Computed values

r²SCAN run on Mn3CrZrHf (R3m, #160) (remark: doubtful; another spin order may be lower) finished: net moment = 3.12 μB/formula unit